{"formula": "AgO", "sg": "P21/c", "xc": "DFT (r2SCAN)", "C46 [GPa]": -7.0}
{"formula": "Ga₃Ti₄", "sg": "P6₃/m", "xc": "DFT (r2SCAN)", "color coordinate L*": 78, "CIE 1976 a* coordinate": 0.00, "colour coordinate b*": -2, "CIE 1976 a,b chroma": 2}
{"formula": "defect chalcopyrite CdAl2Te4", "sg": "I-4", "case": "at 300 K", "xc": "r²SCAN+rVV10", "median heat-carrier MFP [nm]": 82, "median velocity of the phonons responsible for heat conduction [km/s]": 1.7, "median heat-carrier lifetime [ps]": 41}
{"formula": "Al₂NiMg", "sg": "Pnma", "xc": "DFT (r2SCAN)", "average Mg Bader charge [e]": 1.58, "average Ni Bader charge [e]": -3.62, "average Al Bader charge [e]": 1.02}
{"formula": "CsPo", "sg": "P63/mmc", "xc": "DFT (PBEsol)", "Hill-averaged shear modulus GH [GPa]": 6.85, "Young's modulus (Voigt–Reuss–Hill average) [GPa]": 17.80, "ν (Hill average)": 0.300, "aggregate compressional wave velocity VP [km/s]": 2.125, "vt (polycrystal) [km/s]": 1.135, "ΘD (elastic) [K]": 100.2}
{"formula": "VPd₂Se₆", "sg": "C2/m", "xc": "r²SCAN+SOC", "MAE/V [MJ/m³]": 0.30, "magnetocrystalline energy [meV per magnetic atom]": 0.35, "spin-only magnetisation [T]": 0.10}
{"formula": "TaOI2", "sg": "C2/m", "case": "Cl on O's site", "xc": "r²SCAN+rVV10 with HSE06 band edges", "remark": "further charges may be stable", "zero-phonon line (ZPL) for hole capture at q = 0 [eV]": 1.35, "lattice relaxation energy for hole capture by the 0 charge state [eV]": 0.26, "average phonon energy ⟨ħω⟩ for hole trapping at a defect of charge 0 [meV]": 23, "lower bound on the HR factor for hole capture at charge 0": 11.2, "vertical emission energy for radiative hole capture by the 0 state [eV]": 1.09}
{"formula": "PuBa₂Rb₃O₆", "sg": "C2/m", "xc": "r²SCAN+U", "distance between the nearest plutonium and oxygen atoms [Å]": 2.18, "distance between the nearest barium and oxygen atoms [Å]": 2.70, "distance between the nearest rubidium and oxygen atoms [Å]": 2.85}
{"formula": "NbLi₇O₆", "sg": "R3", "case": "at T = 300 K", "xc": "DFT (r2SCAN)", "median heat-carrier MFP [nm]": 19, "median velocity of the phonons responsible for heat conduction [km/s]": 4.4, "median heat-carrier lifetime [ps]": 4.4}
{"formula": "Hf₂ON₂", "sg": "P1", "xc": "r²SCAN shifted to the HSE06 gap", "refractive index n at 47° from [100] (λ = 589 nm)": 2.55, "real part of the refractive index at 589 nm with the electric field 44° off the b axis": 2.58, "refractive index n at 54° from [100] (λ = 589 nm)": 2.58}
{"formula": "ordered Cd₀.₂₅Zn₀.₇₅S", "sg": "R3m", "case": "under 1.5 GPa", "xc": "DFT (r2SCAN)", "frequency of the lowest Γ-point optical mode (negative values denote imaginary frequencies) [cm⁻¹]": 39.42, "ε∞ (isotropic average)": 5.458, "long-wavelength index of refraction (isotropic average)": 2.336, "optical anisotropy Δn (ne − no)": 0.044}
{"formula": "BaMgBiF", "sg": "P4/nmm", "case": "(100) surface, ending in BaMgBiF over BaMgBiF", "xc": "r²SCAN+rVV10", "γ_surf [J/m2]": 0.74}
{"formula": "Al₃PtY₃Ge₂", "sg": "P6̄2m", "xc": "DFT (r2SCAN)", "ε″ (interband, 0.5 eV)": 33, "ε″ (interband, 0.75 eV)": 8.8, "ε″ (interband, 1 eV)": 11, "ε″ (interband, 1.25 eV)": 16, "ε″ (interband, 1.5 eV)": 20, "ε″ (interband, 2 eV)": 21}
{"formula": "ordered Hg₀.₅Zn₀.₅Te", "sg": "Pna2₁", "case": "at T = 300 K", "xc": "r²SCAN+rVV10", "median heat-carrier MFP [nm]": 30, "median velocity of the phonons responsible for heat conduction [km/s]": 1.4, "median heat-carrier lifetime [ps]": 26}
{"formula": "HfSrF₆", "sg": "R3̄m", "xc": "HSE06+BSE", "ground-state direct-exciton binding energy [eV]": 2.366, "excitation energy of the lowest-lying bright excitonic state [eV]": 7.120, "n_BSE(589 nm)": 1.597}
{"formula": "GaCu₂Ni₆", "sg": "P4₂/mnm", "xc": "DFT (r2SCAN)", "average Ni Bader charge [e]": -0.07, "average Cu Bader charge [e]": 0.00, "average Ga Bader charge [e]": 0.42}
{"formula": "SrV2O5", "sg": "Pmmn", "xc": "hybrid DFT (HSE06)", "phonon mean free path at which the normalized cumulative κL reaches 0.5 (BTE with HSE06, T = 300 K) [nm]": 23.7, "HSE06-BTE ratio of four-phonon to total scattering for heat-conducting modes at T = 300 K [%]": 6.6}
{"formula": "Ba3SrY2Sb2O12", "sg": "R3", "case": "electrons", "xc": "r²SCAN+SOC", "S (300 K, doping 1e+18 cm⁻³) [μV/K]": -390, "S (300 K, doping 1e+19 cm⁻³) [μV/K]": -202, "S (300 K, doping 1e+20 cm⁻³) [μV/K]": -88, "S (300 K, doping 1e+21 cm⁻³) [μV/K]": -43}
{"formula": "CaLaC", "sg": "R3m", "xc": "DFT (r2SCAN)", "average volume per atom [Å³/atom]": 28.2}
{"formula": "La₂C₂Cl (100) surface", "sg": "C2/c", "case": "La-terminated, with C beneath", "xc": "DFT (r2SCAN)", "WF [eV]": 3.01}
{"formula": "chalcopyrite AlAgS₂", "case": "at T = 300 K", "xc": "DFT (r2SCAN)", "a-axis lattice thermal conductivity [W/m-K]": 1.2, "lattice thermal conductivity along the b axis [W/m-K]": 1.2, "lattice thermal conductivity along [001] [W/m-K]": 1.1}
{"formula": "CuNi₃", "sg": "Pnma", "xc": "DFT (r2SCAN)", "average volume per atom [Å³/atom]": 10.7}
{"formula": "ordered Sn₀.₂Si₀.₈C", "sg": "P3m1", "xc": "GFN1-xTB (tight binding)", "elastic constant C13 [GPa]": 82.57, "elastic constant C33 [GPa]": 419.4, "elastic constant C44 [GPa]": 93.29, "ν (Hill average)": 0.246, "empirically predicted hardness HV [GPa]": 18.39, "aggregate compressional wave velocity VP [km/s]": 9.340}
{"formula": "AgAuS", "sg": "P21/m", "case": "holes", "xc": "HSE06+SOC", "peak thermoelectric power factor per relaxation time at 300 K [×10¹⁰ W/(m K² s)]": 7.0, "peak thermoelectric power factor per relaxation time at 600 K [×10¹⁰ W/(m K² s)]": 19, "peak thermoelectric power factor per relaxation time at 900 K [×10¹⁰ W/(m K² s)]": 34}
{"formula": "NpTlNa₂Br₆", "sg": "R3", "xc": "r²SCAN+U", "ΔE_hull [meV atom⁻¹]": 36, "mass density [g/cm³]": 4.66}
{"formula": "Zr2O", "sg": "P42/mnm", "xc": "HISS", "calculated band-gap energy [eV]": 0.00}
{"formula": "Sn₂PdSc₆", "sg": "P6̄2m", "xc": "DFT (r2SCAN)", "average volume per atom [Å³/atom]": 22.7}
{"formula": "InGd (110) surface", "sg": "P4/mmm", "xc": "DFT (r2SCAN)", "remark": "on (110), nearest to Gd and In", "dissociation barrier of adsorbed H₂O (r2SCAN) [eV]": 0.61, "r2SCAN transition-state energy for H₂O dissociation [eV]": -0.26}
{"formula": "EuMgGa3", "sg": "I-4m2", "xc": "DFT (r2SCAN)", "average Eu Bader charge [e]": 1.28, "average Mg Bader charge [e]": 1.49, "average Ga Bader charge [e]": -0.92}
{"formula": "Hg₄CdSSeTe₃", "sg": "Cm", "xc": "PET-MAD-S 1.6+D3(BJ) (machine-learned potential)", "frequency of the lowest Γ-point optical mode (negative values denote imaginary frequencies) [cm⁻¹]": 11.77}
{"formula": "Cu₂BaSe₂", "sg": "Fddd", "xc": "DFT (r2SCAN)", "incompressibility [GPa]": 61}
{"formula": "GaAl₃Mo₄Zr₄", "sg": "Amm2", "case": "(001) in-plane biaxial strain of +2.4%", "xc": "r²SCAN+SOC", "average volume per atom [Å³/atom]": 18.7}